Simulation summary

* CaB2F8 [P-3m1, no. 164], (0001) biaxial strain, ε_∥ = +1.6%, ε_⊥ = 0: r2SCAN0 calculated band gap 11.34 eV